Simulation summary

Crystal, Space group, Functional, Result
MgAl8, "I4/mmm, #139", r2SCAN meta-GGA, cell volume 298.0 Å³; number of formula units Z 2; volume per atom 16.56 Å³
KScSeTe, "R3m, #160", PET-MAD-S 1.6 (machine-learned potential), cell volume (hexagonal axes) 350.2 Å³; number of formula units Z 3